{"compound": "orthorhombic SnAg2Te3", "space_group": "Cmc21", "method": "r2SCAN + spin-orbit coupling", "remark": "The undoped crystal's own electrons and holes change the coefficient by 10 μV/K or more up to 10¹⁸ per cm³ at 300 K, up to 10¹⁹ at 600 K and up to 10²⁰ at 900 K, and the second set's often at heavier doping and lower temperature too. Those values, of which some even have their sign reversed, hang on the gap, and on giving electrons and holes the same relaxation time. r2SCAN usually makes a gap too narrow. HSE06 gives these bands a gap of 0.38 eV", "undoped Seebeck coefficient (c, 300 K) [μV/K]": -124, "undoped Seebeck coefficient (c, 600 K) [μV/K]": -81, "undoped Seebeck coefficient (c, 900 K) [μV/K]": -13}
{"compound": "LuBiCl6", "space_group": "C2", "method": "r2SCAN shifted to the HSE06 gap + spin-orbit coupling", "refractive index at 589 nm (perpendicular to the ab plane)": 1.97, "refractive index at 589 nm (along a)": 2.05, "refractive index at 589 nm (along b)": 2.05}